Within r2SCAN, monoclinic Ti2MoGa2 in No. 12 is found to have a heat of formation of -0.34 eV/atom. Within r2SCAN+rVV10, α-Ti(HAsO4)2·H2O is found to have a heat of formation of -1.63 eV/atom.